DFT results

Ba$_{3}$As$_{2}$S$_{8}$ in P$\bar{3}$m1, No. 164 by r2SCAN+rVV10 → conventional cell volume (Z = 1) 343.8 Å³
NbSe$_{2}$I$_{2}$ in C2/m, No. 12 by r2SCAN+rVV10 → unit cell volume 605.6 Å³, number of atoms in the cell 20, volume per atom 30.28 Å³
lithium peroxide (LiO) in P4$_{2}$/mmc, No. 131 by r2SCAN → volume of the conventional unit cell 41.39 Å³, number of atoms in the cell 4, volume per atom 10.35 Å³
Sr$_{2}$ZrTiO$_{6}$ in Fm$\bar{3}$m, No. 225 by MACE-MPA-0 (machine-learned potential) → unit cell volume 538.5 Å³, number of formula units Z 4
Mg$_{2}$HgTe$_{3}$ in I$\bar{4}$m2, No. 119 by PET-OMat-S (machine-learned potential) → volume of the unit cell 423.3 Å³, number of atoms in the cell 12, volume per atom 35.27 Å³
Cs2Sn3I8 in C2/m by HSE06 → unit cell volume 1318 Å³, number of formula units Z 2
perovskite sodium manganese trifluoride by r2SCAN+rVV10 → volume of the conventional unit cell (20 atoms) 247.2 Å³
Mg$_{4}$CdZnO$_{6}$ in P$\bar{3}$m1, No. 164 by PBEsol → unit-cell volume (12 atoms) 120.1 Å³, volume per atom 10.01 Å³
Cu2ZnSnS4 in I-4 by PET-OMAD-S+D3(BJ) (machine-learned potential) → unit cell volume (16 atoms) 300.8 Å³
TiWO$_{5}$ in Amm2, No. 38 by CHGNet 0.3.0 (machine-learned potential) → unit cell volume (14 atoms) 187.9 Å³
MgYNS in P4/mmm by LAK → unit-cell volume (Z = 1) 66.98 Å³, volume per atom 16.75 Å³
W$_{3}$SeO$_{12}$ in R$\bar{3}$, No. 148 by PBEsol → volume of the unit cell (hexagonal axes, 48 atoms) 577.6 Å³
CeSn$_{3}$ in Pm$\bar{3}$m, No. 221 by PBEsol, at 300 K with vibrations, on the crystal relaxed again in that → conventional cell volume 101.5 Å³, number of atoms in the cell 4
HgZnSe$_{2}$ in P$\bar{4}$m2, No. 115 by LDA → unit-cell volume 98.17 Å³, number of atoms in the cell 4, volume per atom 24.54 Å³
Zn2ThGe4O12 in R-3 by r2SCAN → conventional cell volume (hexagonal axes, Z = 3) 619.6 Å³
TaNb$_{3}$O$_{8}$ in Cmmm, No. 65 by PBEsol → conventional cell volume (24 atoms) 278.9 Å³
Tb2CuInC in P4/mmm by SevenNet-0 (machine-learned potential) → volume of the unit cell (Z = 1) 102.0 Å³, volume per atom 20.41 Å³
GeSc$_{3}$SbS$_{7}$ in P3m1, No. 156 by rVV10 → unit cell volume 266.9 Å³, number of formula units Z 1
In$_{5}$P$_{3}$As$_{2}$ in R3m, No. 160 by PET-OMat-S (machine-learned potential) → cell volume (hexagonal axes) 831.2 Å³, number of formula units Z 3
RaCe$_{2}$Te$_{3}$ in P$\bar{3}$m1, No. 164 by r2SCAN+rVV10 → conventional cell volume (6 atoms) 221.2 Å³, volume per atom 36.86 Å³
CsCu2As in Fd-3m by r2SCAN+rVV10 → unit cell volume (Z = 8) 1080 Å³
Sr$_{2}$ZrTe$_{4}$ in Pbam, No. 55 by r2SCAN+rVV10 → conventional cell volume 488.2 Å³, number of atoms in the cell 14
ScCu$_{4}$Al in F$\bar{4}$3m, No. 216 by MS-B86bl → volume of the conventional unit cell 330.2 Å³, number of atoms in the cell 24
Fe$_{2}$CuAl$_{3}$ in P4/mmm, No. 123 by BEEF-vdW → volume of the conventional unit cell (Z = 1) 74.00 Å³